{"formula": "NbZr5C5", "sg": "C2/m", "xc": "PET-OMAD-S (machine-learned potential)", "GH [GPa]": 122.0, "E_Hill [GPa]": 302.0, "Poisson's ratio νH in the Hill approximation": 0.237, "polycrystalline P-wave velocity [km/s]": 7.207, "vt (polycrystal) [km/s]": 4.230, "elastic Debye temperature θD [K]": 586.6}
{"formula": "monoclinic silicon arsenide", "case": "O_As defect, Wyckoff 4i, x = 0.33, y = 0, z = 0.33, growth conditions giving the defect its lowest formation energy", "xc": "r2SCAN+rVV10 with HSE06 band edges", "defect formation energy with EF halfway between the VBM and CBM [eV]": 2.31}
{"formula": "Mg8RhPd2", "sg": "Immm", "xc": "r2SCAN meta-GGA", "elastic stiffness C11 [GPa]": 104, "elastic stiffness C12 [GPa]": 53.7, "elastic stiffness C13 [GPa]": 61.7, "elastic stiffness C22 [GPa]": 92.5, "elastic stiffness C23 [GPa]": 57.7, "elastic stiffness C33 [GPa]": 87.2}
{"formula": "AuAsTe4", "sg": "C2/m", "case": "uniaxial strain ε = -0.75% along [100]", "xc": "GGA-PBEsol", "volume per atom [Å3/atom]": 26.0}
{"formula": "ordered NaAl0.5Ga0.5Te2", "sg": "I-42m", "xc": "GGA-PBEsol", "remark": "without LO-TO splitting", "highest optical phonon frequency at Γ [cm^-1]": 310}
{"formula": "ordered Na0.5Li0.5FeCl4", "sg": "I-4m2", "xc": "r2SCAN+U+rVV10", "VB effective density of states at 300 K [per cm³]": 9.1e+20, "splitting between the top valence band and the next same-spin band [eV]": 0.00, "separation of the valence-band edges of the two spin channels [eV]": 0.04}
{"formula": "V2Ru3Pd3", "sg": "Pmmm", "xc": "r2SCAN meta-GGA", "shortest V–Ru distance [Å]": 2.61, "shortest Ru–Pd distance [Å]": 2.65, "shortest Pd–Pd distance [Å]": 2.66}
{"formula": "NiCoLaAs2", "sg": "I-4m2", "case": "uniaxial strain ε = -1% along [001]", "xc": "rMS-RPBEl", "remark": "doubtful: it relaxed to a cell whose proportions differ from the given one's by over 8%", "volume per atom [Å3/atom]": 17.4}
{"formula": "LaPtCuIn2", "sg": "P4/nmm", "xc": "r2SCAN meta-GGA", "density of states at the Fermi level [per eV per atom]": 0.72}
{"formula": "As4S5", "sg": "P21", "xc": "rVV10", "wavenumber of the lowest-lying optical phonon at the Brillouin zone centre (negative if imaginary) [cm^-1]": 25.80}
{"formula": "PtNi2Se4", "sg": "P-1", "xc": "r2SCAN meta-GGA", "bulk modulus K [GPa]": 86}
{"formula": "wurtzite zinc oxide", "sg": "P6_3mc", "case": "Cu_Zn–F_O center", "xc": "HSE06 hybrid DFT", "net spin moment at charge +1 [μ_B]": 1, "net spin moment at charge 0 [μ_B]": 0}